r2SCAN predicts that tetragonal KSrAs (P4/nmm) has a unit-cell volume (6 atoms) of 228.8 Å³.
PBEsol predicts that ZrNiAl-type LaPdSn has a volume of the unit cell of 208.6 Å³, a number of atoms in the cell of 9 and a volume per atom of 23.18 Å³.
SevenNet-0 (machine-learned potential) gives MgAl2SeS2Te (P1) a volume of the unit cell (Z = 1) of 178.3 Å³.
HSE06 gives Mg3Ir2RuIn3 (P-62m) a unit cell volume of 157.1 Å³ and a number of formula units Z of 1.
WC gives hexagonal SrCo2Al9 (P6/mmm) a volume of the unit cell of 208.0 Å³, a number of atoms in the cell of 12 and a volume per atom of 17.33 Å³.
PBE+D3(BJ) predicts that orthorhombic Au2SO4 (Fddd) has a conventional cell volume (Z = 8) of 934.4 Å³.
PBEsol gives monoclinic Mg2Pd3AuZn10 (Cm) a unit-cell volume (Z = 2) of 478.8 Å³ and a volume per atom of 14.96 Å³.
PBE predicts that rhombohedral Ga4P2AsSb (R3m) has a unit cell volume (hexagonal axes) of 570.6 Å³ and a number of formula units Z of 3.